First-principles data

DyIr₃B₂(112̄1) surface (P6/mmm) by the study of adsorption in HSE06 (starting from r2SCAN's structures) → adsorption energy of H by HSE06 -0.94 eV, adsorption energy of S by HSE06 -2.057 eV, adsorption energy of H less that of S by HSE06 1.11 eV